## Ba5SSe4 [Immm]
r2SCAN results
unit cell volume: 719.8 Å³
number of formula units Z: 2

## KGeSb [P6_3mc]
r2SCAN-L results
unit cell volume (Z = 2): 191.3 Å³

## Cs2SrSiO4 [P-3m1]
PW91 results
unit cell volume (Z = 1): 143.9 Å³
volume per atom: 17.98 Å³

## Mn3CuLi2O8 [C2/m]
r2SCAN+U results
unit cell volume: 276.6 Å³
number of atoms in the cell: 28

## FeS [P63/mmc]
PBE results
unit cell volume: 48.94 Å³
number of atoms in the cell: 4
volume per atom: 12.24 Å³

## Na(NH3)2Br [C2/c]
r2SCAN+rVV10 results
unit cell volume (40 atoms): 477.2 Å³

## Mo3Ti5 [Pmm2]
HSEsol results
unit cell volume (Z = 1): 127.2 Å³

## Ca2Fe(CN)2 [C2/m]
r2SCAN results
unit cell volume: 404.9 Å³
number of formula units Z: 4

## Ba2PtZnSb2 [Amm2]
vdW-DF2 results
unit cell volume (Z = 2): 410.8 Å³
volume per atom: 34.24 Å³

## beta-WB [Cmcm]
HISS+SOC results
unit cell volume: 81.28 Å³
number of atoms in the cell: 8

## Al5Ni3Be4O16 [P-1]
HSE06 results
unit cell volume (28 atoms): 230.2 Å³

## V2GaAlSe8 [C2]
PET-MAD-S 1.6 (machine-learned potential) results
unit cell volume: 649.0 Å³
number of formula units Z: 2

## HgCl [C2/c]
r2SCAN+rVV10 results
unit cell volume: 428.0 Å³
number of atoms in the cell: 16

## SnSrO3 [R-3]
vdW-DF results
unit cell volume (hexagonal axes, 30 atoms): 479.5 Å³

## CsBaAl2Si2 [P-3m1]
r2SCAN results
unit cell volume: 181.9 Å³
number of formula units Z: 1

## Sc5YN6 [Pmmm]
PBEsol results
unit cell volume: 140.7 Å³
number of atoms in the cell: 12
volume per atom: 11.72 Å³

## ZnHgMg2S4 [R3m]
r2SCAN results
unit cell volume (hexagonal axes): 543.2 Å³
number of formula units Z: 3

## NaCs2P [P6_3/mmc]
LDA results
remark: doubtful: it relaxed to a cell whose proportions differ from the given one's by over 8%
unit cell volume: 275.7 Å³
number of formula units Z: 2
volume per atom: 34.46 Å³

## PbY2Te4 [P2/m]
r2SCAN+rVV10 results
unit cell volume (7 atoms): 247.2 Å³

## Mn4Sc4Si7 [I4/mmm]
r2SCAN results
unit cell volume: 897.0 Å³
number of atoms in the cell: 60
volume per atom: 14.95 Å³

## TiPtSe4 [P2/m]
r2SCAN+rVV10 results
unit cell volume: 132.8 Å³
number of formula units Z: 1

## VB [Fm-3m]
LDA results
unit cell volume (8 atoms): 74.55 Å³
volume per atom: 9.319 Å³

## Mn4As3 [C2/m]
r2SCAN results
unit cell volume (Z = 4): 479.1 Å³

## VLa2CaO6 [R-3]
PBE+U results
unit cell volume (hexagonal axes, 30 atoms): 411.3 Å³

## IrO3 [R-3c]
PBEsol results
unit cell volume (hexagonal axes): 253.9 Å³
number of formula units Z: 6

## AgCs2SbI6 double perovskite
vdW-DF results
unit cell volume (Z = 4): 1829 Å³

## Ni3Pt5Co2 [C2/m]
PET-OMat-S (machine-learned potential) results
unit cell volume (20 atoms): 267.4 Å³

## Sn2NbTa3Se12 [P1]
MACE-MPA-0 (machine-learned potential) results
remark: doubtful: it relaxed to a cell whose proportions differ from the given one's by over 8%
unit cell volume: 496.9 Å³
number of formula units Z: 1

## rutile SnO2 [P4_2/mnm]
PBEsol results
unit cell volume: 73.46 Å³
number of atoms in the cell: 6

## TiAu2Zn [Fm-3m]
revTPSS results
unit cell volume: 253.6 Å³
number of formula units Z: 4

## Ta2NbVO10 [Pm]
PET-OMat-S (machine-learned potential) results
unit cell volume: 193.2 Å³
number of formula units Z: 1

## Si4CGe3 [P3m1]
r2SCAN results
unit cell volume: 147.7 Å³
number of atoms in the cell: 8